First-principles data

Task: estimate the HSE06 result for Rb2LiRuF6 [#225].
Answer: magnitude of the largest Ru magnetic moment within atomic spheres 0.65 Bohr magnetons

Q: What does HSE06 give for KPbCeBr6 [#163]?
A: The magnitude of the largest Ce magnetic moment within atomic spheres is 0.99 Bohr magnetons.

Q: What does HSE06 give for AgIrBr2F4 [#2]?
A: The magnitude of the largest Ir magnetic moment within atomic spheres is 0.71 Bohr magnetons and the magnitude of the largest Br magnetic moment within atomic spheres is 0.13 Bohr magnetons.

Task: estimate the HSE06 result for NiPdO3 [#44].
Answer: magnitude of the largest Ni magnetic moment within atomic spheres 1.66 Bohr magnetons

Task: estimate the HSE06 result for CaU(PO4)2 [Pnma].
Answer: magnitude of the largest U magnetic moment within atomic spheres 1.72 Bohr magnetons

Q: What does HSE06 give for Cs2PaBr5F [#107]?
A: The magnitude of the largest Pa magnetic moment within atomic spheres is 0.76 Bohr magnetons.

Task: estimate the HSE06 result for CuMg14CoO16 [Pmmm].
Answer: magnitude of the largest Co magnetic moment within atomic spheres 2.59 Bohr magnetons and magnitude of the largest Cu magnetic moment within atomic spheres 0.72 Bohr magnetons

Q: What does HSE06 give for Cs2TlVI6 [#12]?
A: The magnitude of the largest V magnetic moment within atomic spheres is 1.99 Bohr magnetons.

Task: estimate the HSE06 result for BaTa2F11 [Ibam].
Answer: magnitude of the largest Ta magnetic moment within atomic spheres 0.20 Bohr magnetons

Q: What does HSE06 give for PbIn2UBr8 [#2]?
A: The magnitude of the largest U magnetic moment within atomic spheres is 1.94 Bohr magnetons.

Q: What does HSE06 give for TiSnSe2 [#166]?
A: The magnitude of the largest Ti magnetic moment within atomic spheres is 0.49 Bohr magnetons.

Task: estimate the HSE06 result for K2NiO2 [#139].
Answer: magnitude of the largest Ni magnetic moment within atomic spheres 1.43 Bohr magnetons and magnitude of the largest O magnetic moment within atomic spheres 0.26 Bohr magnetons

Task: estimate the HSE06 result for AlTiO3 [P1].
Answer: magnitude of the largest Ti magnetic moment within atomic spheres 0.67 Bohr magnetons

Task: estimate the HSE06 result for BaSr2O [#227].
Answer: magnitude of the largest Ba magnetic moment within atomic spheres 0.23 Bohr magnetons

Task: estimate the HSE06 result for Cu3(SeO3)2Cl2 [P-1].
Answer: magnitude of the largest Cu magnetic moment within atomic spheres 0.76 Bohr magnetons

Q: What does HSE06 give for TlW2MoO8 [#164]?
A: The magnitude of the largest Mo magnetic moment within atomic spheres is 1.66 Bohr magnetons.

Q: What does HSE06 give for AgAu2F8 [#2]?
A: The magnitude of the largest Ag magnetic moment within atomic spheres is 0.62 Bohr magnetons.

Task: estimate the HSE06 result for ZnWF6 [#148].
Answer: magnitude of the largest W magnetic moment within atomic spheres 0.96 Bohr magnetons

Task: estimate the HSE06 result for BaV4O9 [#13].
Answer: magnitude of the largest V magnetic moment within atomic spheres 0.76 Bohr magnetons

Task: estimate the HSE06 result for Mg14NiCoO16 [#123].
Answer: magnitude of the largest Co magnetic moment within atomic spheres 2.60 Bohr magnetons and magnitude of the largest Ni magnetic moment within atomic spheres 1.69 Bohr magnetons

Q: What does HSE06 give for Ba2CaReO6 [#2]?
A: The magnitude of the largest Re magnetic moment within atomic spheres is 0.44 Bohr magnetons.

Q: What does HSE06 give for NaFeMo2O8 [#15]?
A: The magnitude of the largest Fe magnetic moment within atomic spheres is 4.06 Bohr magnetons.

Q: What does HSE06 give for NiSnO3 [#161]?
A: The magnitude of the largest Ni magnetic moment within atomic spheres is 1.70 Bohr magnetons.

Task: estimate the HSE06 result for CrTaO5 [#62].
Answer: magnitude of the largest Cr magnetic moment within atomic spheres 0.76 Bohr magnetons